Calculations on BaAgGe in P4/nmm, no. 129 with DFT-r2SCAN yield a volume of the unit cell (6 atoms) of 167.7 Å³ and a volume per atom of 27.96 Å³.

Calculations on LiInCl$_{4}$ in R-3m, no. 166 with DFT-PBEsol yield a volume of the unit cell (hexagonal axes) of 398.4 Å³ and a number of atoms in the cell of 18.

Calculations on YbIrAs in P-62m, no. 189 with DFT-r2SCAN yield a volume of the unit cell (Z = 3) of 161.4 Å³.

Calculations on RbNaIn$_{2}$Br$_{8}$ in I-4m2, no. 119 with r2SCAN+rVV10 yield a volume of the unit cell of 932.6 Å³, a number of atoms in the cell of 24 and a volume per atom of 38.86 Å³.

With MACE-MPA-0 (machine-learned potential), we obtain for SnCdSe$_{2}$ in P4/mmm, no. 123 a volume of the unit cell of 102.4 Å³ and a number of atoms in the cell of 4.

Calculations on 1T-titanium disulfide with r2SCAN+D3(BJ) yield a volume of the unit cell (3 atoms) of 57.15 Å³.

With r2SCAN+U, we obtain for Bi$_{3}$Ni$_{2}$TaO$_{9}$ in P3c1, no. 158 a volume of the unit cell of 386.4 Å³ and a number of atoms in the cell of 30.

With r2SCAN+D3, we obtain for Ni2TiAl in Fm-3m a volume of the unit cell (Z = 4) of 196.5 Å³.

With DFT (LDA), we obtain for Ca$_{5}$Ga$_{4}$Sn in P4/mmm, no. 123 a volume of the unit cell (Z = 1) of 231.0 Å³.

Calculations on Li5NiMn2O8 in C2/m with r2SCAN+U yield a volume of the unit cell (32 atoms) of 264.0 Å³.

Calculations on CaEuI$_{4}$ in P2/m, no. 10 with r2SCAN+rVV10 yield a volume of the unit cell of 252.8 Å³ and a number of atoms in the cell of 6.

With DFT-r2SCAN, we obtain for BaCaPtGa in Amm2, no. 38 a volume of the unit cell of 241.0 Å³, a number of formula units Z of 2 and a volume per atom of 30.13 Å³.

Calculations on chromium(III) fluoride (CrF$_{3}$) in Pm-3m, no. 221 with DFT-PBEsol yield a volume of the unit cell of 34.95 Å³, a number of formula units Z of 1 and a volume per atom of 8.736 Å³.

Calculations on HfNbNiGe$_{2}$ in C2/m, no. 12 with DFT-PBEsol yield a volume of the unit cell (Z = 4) of 308.5 Å³.

With r2SCAN+rVV10, we obtain for NaTlF4 in P63mc a volume of the unit cell (Z = 2) of 159.8 Å³.

Calculations on La$_{2}$V$_{2}$C$_{3}$ in C2/m, no. 12 with PET-OMat-S (machine-learned potential) yield a volume of the unit cell (14 atoms) of 227.2 Å³.